Simulation summary

Within DFT (PBEsol), LaRu2Ge2 [I4/mmm] (in the unit cell of LaCo2Ge2) is found to have a lowest optical phonon frequency at Γ (imaginary shown as negative) of 128.8 cm-1.

Within PET-OMAD-S (machine-learned potential), Cu4Zn3 [Immm] is found to have a lowest optical phonon frequency at Γ (imaginary shown as negative) of 61.62 cm-1.

YbCu2Si2 [I4/mmm] was studied in r2SCAN meta-GGA, where its lowest optical phonon frequency at Γ (imaginary shown as negative) equals 118.6 cm-1.

InGaTe2 [P3m1] (biaxial ε_∥ = -2.4%, (0001) plane) was studied in PET-OMat-S+D3(BJ) (machine-learned potential), where its lowest optical phonon frequency at Γ (imaginary shown as negative) equals 19.42 cm-1.

Within DFT (PBEsol), NbPdCu4 [F-43m] is found to have a lowest optical phonon frequency at Γ (imaginary shown as negative) of 103.2 cm-1, an electron-phonon coupling strength λ of 0.575 and a 300 K electron mean free path of 2.484 nm.

In4NAs3 [Amm2] was studied in MACE-MPA-0 (machine-learned potential), where its lowest optical phonon frequency at Γ (imaginary shown as negative) equals 42.23 cm-1.

Within DFT (PBEsol), fct CoPt (-1.2% uniaxial deformation along [110]) is found to have a lowest optical phonon frequency at Γ (imaginary shown as negative) of 155.6 cm-1.

HgNO2 [P21/c] (at 6 GPa) was studied in PET-MAD-S 1.6+D3(BJ) (machine-learned potential), where its lowest optical phonon frequency at Γ (imaginary shown as negative) equals 29.16 cm-1.

Within MACE-MPA-0 (machine-learned potential), KCsS [P6_3/mmc] is found to have a lowest optical phonon frequency at Γ (imaginary shown as negative) of 40.37 cm-1.

SrIn2P2 [R-3m] was studied in r2SCAN meta-GGA, where its lowest optical phonon frequency at Γ (imaginary shown as negative) equals 63.24 cm-1.

Within DFT (PBEsol), Li4Se3S [P3m1] (+5.4% shear strain between [0001] and [11-20]) is found to have a lowest optical phonon frequency at Γ (imaginary shown as negative) of 18.31 cm-1.

Zr3BN [R32] was studied in SevenNet-0 (machine-learned potential), where its lowest optical phonon frequency at Γ (imaginary shown as negative) equals 100.9 cm-1.